Calculated properties

## P-6m2 WC(10-10) on P63/mcm Ti5Si3(10-10)
r2SCAN+rVV10 results
work of separation: 4.97 J m-2
shortest nearest-neighbour distance across the interface: 1.99 Å
work function of WC minus that of Ti₅Si₃: 1.75 eV

## Hf₅Al₃N(10-10)/NdS(100)
r2SCAN+rVV10 results
work of separation: 1.48 J m-2
shortest nearest-neighbour distance across the interface: 2.76 Å
work function of Hf₅Al₃N minus that of NdS: 2.26 eV

## Bi₂MgO₆(101)/Rb₂Se(111)
r2SCAN+rVV10 results
work of separation: 1.13 J m-2
shortest nearest-neighbour distance across the interface: 1.82 Å

## RuAl₂(001)/Li₂Se(110)
r2SCAN+rVV10 results
work of separation: 0.95 J m-2
shortest nearest-neighbour distance across the interface: 2.59 Å
interface dipole potential: 1.24 eV

## CsF(110)/Ba₂PdF₆(100), lattice match 2
r2SCAN+rVV10 results
work of separation: 0.766 J m-2
shortest nearest-neighbour distance across the interface: 2.50 Å
interface dipole potential: -2.02 eV

## BaSnO₃(100)/Ca₄As₂O(001)
r2SCAN+rVV10 results
work of separation: 1.72 J m-2
shortest nearest-neighbour distance across the interface: 2.34 Å
interface dipole potential: -0.108 eV

## NbRu(101)/Mg(10-11)
r2SCAN+rVV10 results
work of separation: 2.65 J m-2
shortest nearest-neighbour distance across the interface: 2.59 Å
work function of NbRu minus that of Mg: 0.668 eV

## interface between Nb(110) and olivine-structured BeAl₂O₄(101)
r2SCAN+rVV10 results
remark: this method failed a lab check: a work of adhesion's change between two substrates
work of separation: 1.90 J m-2
Wad (capped at 2γ_metal): 1.90 J m-2
contact angle (CA): 104 °

## Ti₅Al₂C₃(0001)/Al(111)
r2SCAN+rVV10 results
work of separation: 3.62 J m-2
shortest nearest-neighbour distance across the interface: 2.64 Å
work function of Ti₅Al₂C₃ minus that of Al: 0.701 eV

## interface between Ag(001) and M′-fergusonite-structured YTaO₄(−111)
r2SCAN+rVV10 results
remark: this method failed a lab check: a work of adhesion's change between two substrates
work of separation: 0.610 J m-2
Wad (capped at 2γ_metal): 0.610 J m-2
contact angle (CA): 122 °

## CaIr₂P₂(10-10)/PbSe(100)
r2SCAN+rVV10 results
work of separation: 1.04 J m-2
shortest nearest-neighbour distance across the interface: 2.45 Å

## HfPdSn(100)/Bi₂OS₂(001)
r2SCAN+rVV10 results
work of separation: 1.61 J m-2
shortest nearest-neighbour distance across the interface: 2.41 Å

## Ag₃Sn(100)/Au(100), lattice match 4
r2SCAN+rVV10 results
work of separation: 2.18 J m-2
shortest nearest-neighbour distance across the interface: 2.67 Å
work function of Ag₃Sn minus that of Au: -0.609 eV

## Na(100)/WB₂(10-12)
r2SCAN+rVV10 results
work of separation: 1.45 J m-2
shortest nearest-neighbour distance across the interface: 2.54 Å
work function of Na minus that of WB₂: -2.05 eV

## Co(0001) on SnO2(110) (rutile structure)
r2SCAN+rVV10 results
remark: this method failed a lab check: a work of adhesion's change between two substrates
work of separation: 1.87 J m-2
Wad (capped at 2γ_metal): 1.87 J m-2
contact angle (CA): 105 °

## Ta₂Si(211)/TiSi₂(001) (Cmcm)
r2SCAN+rVV10 results
work of separation: 3.49 J m-2
shortest nearest-neighbour distance across the interface: 2.27 Å
work function of Ta₂Si minus that of TiSi₂: -0.113 eV

## Os(0001)/LaRh₂(111)
r2SCAN+rVV10 results
work of separation: 3.39 J m-2
shortest nearest-neighbour distance across the interface: 2.67 Å
work function of Os minus that of LaRh₂: 2.45 eV

## Fm-3m Mg2Ge(110) on C2/m SrBi2O4(100)
r2SCAN+rVV10 results
work of separation: 1.06 J m-2
shortest nearest-neighbour distance across the interface: 1.98 Å
interface dipole potential: 2.47 eV

## PdSi(011)/BaMoO₄(101)
r2SCAN+rVV10 results
remark: this method failed a lab check: work of separation
work of separation: 0.73 J m-2

## CdTe(100)/AgI(100), lattice match 2
r2SCAN+rVV10 results
work of separation: 0.99 J m-2
smallest atom-to-atom distance between the two slabs: 2.72 Å
interface dipole energy: -0.37 eV

## I4/mmm Mn2Au(001) on Pm-3m YAg(100)
r2SCAN+rVV10 results
work of separation: 3.31 J m-2
shortest nearest-neighbour distance across the interface: 2.84 Å
work function of Mn₂Au minus that of YAg: 1.33 eV

## P21/m NbSe3(10-1) on Cmcm TiSi2(021)
r2SCAN+rVV10 results
work of separation: 0.56 J m-2
shortest nearest-neighbour distance across the interface: 2.51 Å
work function of NbSe₃ minus that of TiSi₂: -0.16 eV

## Fm-3m Al(100) on I41md TaP(103), fit 3
r2SCAN+rVV10 results
work of separation: 2.13 J m-2
shortest nearest-neighbour distance across the interface: 2.39 Å
work function of Al minus that of TaP: -0.699 eV

## SnO₂(110)/InGaP₂(100) [zincblende (110)], lattice match 3
r2SCAN+rVV10 results
work of separation: 1.48 J m-2
shortest nearest-neighbour distance across the interface: 1.66 Å
interface dipole potential: 0.822 eV

## Fm-3m Ag(100) on I41/a BaWO4(001)
r2SCAN+rVV10 results
remark: this method failed a lab check: work of separation
work of separation: 0.535 J m-2

## NbFeSb(100)/Cu₂ZnGeTe₄(001)
r2SCAN+rVV10 results
work of separation: 2.61 J m-2
shortest nearest-neighbour distance across the interface: 2.34 Å

## CaAg(111)/Mg₂PN₃(100)
r2SCAN+rVV10 results
remark: this method failed a lab check: work of separation
work of separation: 1.12 J m-2

## Ni₃Si(110)/KNbO₃(010)
r2SCAN+rVV10 results
remark: this method failed a lab check: work of separation
work of separation: 1.35 J m-2

## PdHg(101)/β-W(100)
r2SCAN+rVV10 results
work of separation: 3.60 J m-2
shortest nearest-neighbour distance across the interface: 2.65 Å
work function of PdHg minus that of W: -0.46 eV

## BL NbNiTe₅
r2SCAN+rVV10 results
remark: this method failed a lab check: work of separation
work of separation: 0.359 J m-2

## CuGaTe₂(110)/InGaAs₂(100) [zincblende (110)]
r2SCAN+rVV10 results
work of separation: 1.23 J m-2
smallest atom-to-atom distance between the two slabs: 2.33 Å
interface dipole energy: -0.11 eV

## interface between Sn(100) and ZrO2-terminated cubic perovskite-structured BaZrO₃(001)
r2SCAN+rVV10 results
remark: this method failed a lab check: a work of adhesion's change between two substrates
work of separation: 0.64 J m-2
Wad (capped at 2γ_metal): 0.64 J m-2
contact angle (CA): 86 °